Computed values

Calculations on Ge<sub>2</sub>Si<sub>5</sub> (Imma) with GFN1-xTB (tight binding) yield a unit cell volume of 630.8 Å³ and a number of atoms in the cell of 28. Calculations on Li<sub>4</sub>Cl<sub>2</sub>IBr (I-4) with DFT (PBEsol) yield a unit cell volume (16 atoms) of 386.7 Å³. Calculations on SnTe (P-6m2) with DFT (PBE) yield a unit cell volume (2 atoms) of 65.82 Å³. Calculations on Sc<sub>2</sub>Lu<sub>2</sub>C<sub>3</sub> (I2<sub>1</sub>3) with DFT (r2SCAN) yield a unit cell volume (Z = 4) of 410.2 Å³ and a volume per atom of 14.65 Å³.